compound	space group	method	remark	result
trigonal AuYTe₂	P3̄m1, trigonal	PET-OMat-S+D3(BJ) (machine-learned potential)	-	volume of the conventional unit cell (Z = 1) 108.2 Å³; volume per atom 27.04 Å³
HfZr3NbN5	Imm2	GGA-PBEsol	-	volume of the conventional unit cell (20 atoms) 228.7 Å³
trigonal Al₄N₂PAs	P3m1, trigonal	r²SCAN	-	unit cell volume 123.9 Å³; number of formula units Z 1; volume per atom 15.49 Å³
Au8Pd4In3Bi	I4/mmm	PET-MAD-S 1.6 (machine-learned potential)	-	volume of the unit cell 577.4 Å³; number of formula units Z 2; volume per atom 18.04 Å³
rhombohedral BiRuLa₃	R3m, rhombohedral	PET-OMat-S (machine-learned potential)	-	cell volume V (hexagonal axes) 494.7 Å³; number of atoms in the cell 15
orthorhombic Al₅Cu₂Ni₂Ru	Amm2, orthorhombic	HSE	-	unit cell volume 251.3 Å³; number of atoms in the cell 20
monoclinic UBa₂Li₃S₆	C2/m, monoclinic	r2SCAN+rVV10	-	unit cell volume (24 atoms) 587.3 Å³; volume per atom 24.47 Å³
BaAuZnGe2	I4mm	HSE	-	volume of the unit cell 226.8 Å³; number of formula units Z 2; volume per atom 22.68 Å³
rhombohedral Ge₂Si₅	R3m, rhombohedral	GFN1-xTB (tight binding)	-	unit cell volume (hexagonal axes, 42 atoms) 949.2 Å³
monoclinic Zn₃V₂Y₄C₃	C2/c, monoclinic	r²SCAN	-	unit cell volume 817.0 Å³; number of formula units Z 4
orthorhombic PbTlI₃	Cmcm, orthorhombic	r²SCAN	-	cell volume V 844.8 Å³; number of formula units Z 4; volume per atom 42.24 Å³
rhombohedral AgYO₂	R3̄m, rhombohedral	r²SCAN	-	unit cell volume (hexagonal axes) 198.0 Å³; number of formula units Z 3
orthorhombic CoNiCa₂N₂	Pmmm, orthorhombic	r²SCAN	-	unit cell volume 88.62 Å³; number of formula units Z 1
orthorhombic WTiO₅	Pmn2₁, orthorhombic	r²SCAN	-	unit-cell volume 184.2 Å³; number of formula units Z 2
tetragonal TiZr₃O₈	I4̄2m, tetragonal	r²SCAN	-	volume of the conventional unit cell 265.8 Å³; number of formula units Z 2
ZrSn5N8	R-3m	MS1	-	unit cell volume (hexagonal axes) 564.3 Å³; number of atoms in the cell 42
Na5TiCl8	Cmmm	r2SCAN+U+rVV10	-	cell volume V (28 atoms) 671.4 Å³
orthorhombic Cu₃Rh₂Mo₃	Amm2, orthorhombic	GGA-PBEsol	-	unit cell volume 217.3 Å³; number of formula units Z 2
AgGaS2	Pmn21	GGA-PBEsol	-	cell volume V (8 atoms) 171.8 Å³
monoclinic Zn₃Cd₂Se₃TeS	Cm, monoclinic	HSE	-	unit cell volume 513.4 Å³; number of formula units Z 2; volume per atom 25.67 Å³
MoPAs	Cmc21	PET-OMat-S (machine-learned potential)	-	conventional cell volume (Z = 4) 190.7 Å³; volume per atom 15.89 Å³
hexagonal SnIrZr	P6̄2m, hexagonal	r²SCAN	-	cell volume 173.5 Å³; number of formula units Z 3
tetragonal ZnBa₂Ge₂O₇	P4̄2₁m, tetragonal	r2SCAN+rVV10	-	unit cell volume 384.7 Å³; number of formula units Z 2; volume per atom 16.03 Å³
trigonal Nb₅Zr₄	P3̄m1, trigonal	PET-MAD-S 1.6 (machine-learned potential)	doubtful: it relaxed to a cell whose proportions differ from the given one's by over 8%	unit-cell volume 183.0 Å³; number of atoms in the cell 9; volume per atom 20.33 Å³
rhombohedral TiZnF₆	R3̄, rhombohedral	r²SCAN	doubtful: two programs disagree under PBEsol	unit cell volume (hexagonal axes) 309.9 Å³; number of formula units Z 3; volume per atom 12.91 Å³
Ag3TlTiS4	P-43m	vdW-DF3-opt2	-	volume of the unit cell (9 atoms) 228.8 Å³
hexagonal Ag₃Sb	P6₃/mmc, hexagonal	PET-OMAD-S (machine-learned potential)	-	volume of the conventional unit cell 162.1 Å³; number of atoms in the cell 8; volume per atom 20.27 Å³
Sr2MnTaO6	C2/m	r2SCAN+U	-	volume of the conventional unit cell (Z = 4) 500.8 Å³
orthorhombic TaOSCl₇	Pnma, orthorhombic	r2SCAN+rVV10	-	volume of the conventional unit cell (40 atoms) 1016 Å³
tetragonal Ta₂S	P4/nmm, tetragonal	optB86b-vdW	-	volume of the unit cell (Z = 2) 101.0 Å³; volume per atom 16.84 Å³
BaSrI4	P212121	r2SCAN+rVV10	-	conventional cell volume 1044 Å³; number of formula units Z 4; volume per atom 43.51 Å³
Sr2Zn2SiN4	P21/c	r²SCAN	-	unit cell volume (72 atoms) 1000 Å³; volume per atom 13.89 Å³